Crystal, Symmetry, System, Method, WF [eV]
TiW2Co, Fm-3m, (221) surface, DFT (PBEsol), 4.17